r2SCAN+rVV10 gives molybdenum oxide tetrafluoride (No. 14) a magnetic moment of 0.00 μB per formula unit.
r²SCAN gives Ga3NO3 (No. 46) a magnetic moment of 0.00 μB per formula unit.
PBEsol predicts that Co3Fe2Mn (No. 10) (remark: another spin order may be lower) has a magnetic moment of 4.49 μB per formula unit.
r²SCAN gives TaRh2Ir (P4/mmm) a magnetic moment of 0.00 μB per formula unit.
r²SCAN predicts that CrMgO6Sr3 (No. 15) (remark: another spin order may be lower) has a magnetic moment of 2.00 μB per formula unit.
HSE03 predicts that TiMo2NbO8 (C2/m) (remark: not the ground state) has a magnetic moment of 4.69 μB per formula unit.
r²SCAN predicts that CuLaN2Sr (No. 12) has a magnetic moment of 0.00 μB per formula unit.
r²SCAN predicts that dysprosium sesquisulfide (No. 148) (remark: 4f moments left out) has a magnetic moment of 0.00 μB per formula unit.
r²SCAN predicts that BCrNiO4 (No. 62) (remark: the magnetic order is undecided) has a magnetic moment of 0.00 μB per formula unit.
HSE06 predicts that Eu2NO (No. 123) has a magnetic moment of 13.0 μB per formula unit.
vdW-DF3-opt2 gives Gd4GaSbS9 (Aea2) (remark: in its own antiferromagnetic order) a magnetic moment of 0.00 μB per formula unit.
HSE06 predicts that CaY2S4 (Pnma) has a magnetic moment of 0.00 μB per formula unit.